InGaAl2N4 in P-42m by vdW-DF → unit cell volume 100.6 Å³, number of atoms in the cell 8, volume per atom 12.57 Å³
NbWCN in I4_1md by vdW-DF2 → unit-cell volume 188.6 Å³, number of atoms in the cell 16, volume per atom 11.79 Å³
Li3ZnScS4 in Pm by GGA-PBEsol → unit cell volume (Z = 2) 319.5 Å³
Cu2NiSe3 in P-6m2 by GGA-PBE → cell volume V (Z = 2) 239.8 Å³, volume per atom 19.98 Å³
Rb4Nb3VO12 in I4mm by r²SCAN+rVV10 → cell volume V 615.6 Å³, number of atoms in the cell 40
ReTiB2 in Amm2 by AM05 → unit cell volume 78.21 Å³, number of atoms in the cell 8
monoclinic zinc tungstate by B3LYP → cell volume 136.7 Å³, number of atoms in the cell 12, volume per atom 11.39 Å³
In2Al6As7Bi in P3m1 by SCAN+rVV10 → conventional cell volume 398.2 Å³, number of atoms in the cell 16
Mo2WPt6CuNi2 in Cmmm by r²SCAN → unit cell volume (Z = 2) 339.9 Å³
β-quartz GeO2 in P6222 by optB88-vdW → unit cell volume (Z = 3) 149.6 Å³
V2CSn in Ama2 by GGA-PBEsol → unit cell volume (Z = 4) 250.0 Å³, volume per atom 15.62 Å³
Li2LuAg in F-43m by r²SCAN → unit cell volume (16 atoms) 319.0 Å³
AgCuGa2O4 in P-6m2 by GGA-PBEsol → unit cell volume 91.49 Å³, number of atoms in the cell 8
K2YScTe8 in P422 by DFT-LDA → unit cell volume (12 atoms) 374.0 Å³, volume per atom 31.17 Å³
PbSn2TeSe2 in Pnma by r²SCAN+rVV10 → unit cell volume 706.8 Å³, number of atoms in the cell 24, volume per atom 29.45 Å³
LiLaIn3Ga3 in P-4m2 by PET-OMat-S (machine-learned potential) → cell volume V (8 atoms) 182.9 Å³
BaScAl in P4/nmm by revTPSS → volume of the unit cell 193.9 Å³, number of formula units Z 2, volume per atom 32.32 Å³
Pt7Co in Fm-3m by HISS (remark: doubtful) → unit cell volume (32 atoms) 474.9 Å³
CrHfO5 in P4_12_12 by r²SCAN+rVV10 → unit-cell volume 415.8 Å³, number of formula units Z 4
ScReC2 in Pnma by r²SCAN → cell volume V (Z = 4) 181.3 Å³
TiNi2Al5 in I4/mmm by r²SCAN → volume of the unit cell 218.7 Å³, number of atoms in the cell 16
CoMnMoO6 in P-42_1m by r²SCAN+rVV10 → cell volume V (18 atoms) 180.5 Å³
sodium metaborate in R-3c by revPBE → unit cell volume (hexagonal axes, Z = 18) 871.9 Å³
face-centered cubic lanthanum by GGA-PBEsol → unit-cell volume 136.5 Å³, number of atoms in the cell 4
hcp tantalum by vdW-DF-C09 → unit cell volume 36.35 Å³, number of atoms in the cell 2, volume per atom 18.18 Å³
cubic silver orthophosphate by vdW-DF3-opt2 → unit-cell volume 218.4 Å³, number of atoms in the cell 16
Pt3Zn5 in Pmm2 by GGA-PBE → unit cell volume (8 atoms) 118.6 Å³, volume per atom 14.83 Å³
strontium stannate in Cmcm by HSE → unit cell volume (20 atoms) 263.7 Å³
Zr2VMo in Fm-3m by TPSS (remark: not the ground state) → unit-cell volume 297.8 Å³, number of atoms in the cell 16
monoclinic HfO2 in P21/c by PET-OMat-S (machine-learned potential) → volume of the unit cell 140.1 Å³, number of formula units Z 4, volume per atom 11.67 Å³
PbBiSbTe4 in R3m by r²SCAN → volume of the unit cell (hexagonal axes, 21 atoms) 734.0 Å³
NbMo2 in Fd-3m by r²SCAN → conventional cell volume (Z = 8) 410.4 Å³